Simulation summary

| Compound | Space group | Method | Result |
|---|---|---|---|
| RbGa3Br8 | C2/m | r2SCAN+rVV10 | avg. Bader charge (Rb) 0.88 e; avg. Bader charge (Ga) 1.18 e; avg. Bader charge (Br) -0.55 e |
| ScTiZn6 | P-6m2 | DFT-r2SCAN | avg. Bader charge (Sc) 1.45 e; avg. Bader charge (Ti) 1.25 e; avg. Bader charge (Zn) -0.45 e |
| tetragonal Ir₅Zn | P4/mmm, tetragonal | DFT-r2SCAN | avg. Bader charge (Ir) -0.11 e; avg. Bader charge (Zn) 0.53 e |
| YTa2Si2 | I4/mmm | DFT-r2SCAN | avg. Bader charge (Y) 1.70 e; avg. Bader charge (Ta) 0.51 e; avg. Bader charge (Si) -1.37 e |